{"formula": "La6In2Sb", "sg": "P-62m", "xc": "r²SCAN", "volume of the unit cell [Å³]": 305.1, "number of formula units Z": 1}
{"formula": "SrCdGe", "sg": "Pnma", "xc": "r²SCAN", "cell volume V (12 atoms) [Å³]": 307.4}
{"formula": "CsBaRhF6", "sg": "F-43m", "xc": "r²SCAN", "cell volume [Å³]": 604.1, "number of formula units Z": 4}
{"formula": "Ag6O2ClBr", "sg": "Cmmm", "xc": "GGA-PBEsol", "unit-cell volume [Å³]": 348.1, "number of formula units Z": 2}
{"formula": "Fe5Ga", "sg": "Cmmm", "xc": "r²SCAN", "cell volume V (12 atoms) [Å³]": 145.1, "volume per atom [Å³]": 12.09}
{"formula": "K2ReI2Cl4", "sg": "I4/mmm", "xc": "r²SCAN+rVV10", "cell volume V (18 atoms) [Å³]": 550.1}
{"formula": "Ba2NbSi2", "sg": "Ibam", "xc": "r²SCAN+rVV10", "unit cell volume (20 atoms) [Å³]": 641.8}
{"formula": "HfRuNiAl", "sg": "F-43m", "xc": "DFT-LDA", "unit cell volume [Å³]": 224.5, "number of atoms in the cell": 16}
{"formula": "ordered PdAl0.5Ga0.5", "sg": "P4/mmm", "xc": "HSE", "unit cell volume [Å³]": 57.45, "number of atoms in the cell": 4}
{"formula": "Cs6OBr4", "sg": "R-3c", "xc": "PET-OMAD-S (machine-learned potential)", "cell volume (hexagonal axes) [Å³]": 2726, "number of atoms in the cell": 66, "volume per atom [Å³]": 41.30}
{"formula": "TaTi3Si4", "sg": "Pmmm", "xc": "PET-MAD-S 1.6 (machine-learned potential)", "cell volume (Z = 1) [Å³]": 118.0}
{"formula": "SiC3", "sg": "P-4m2", "xc": "r²SCAN", "unit cell volume [Å³]": 31.99, "number of atoms in the cell": 4}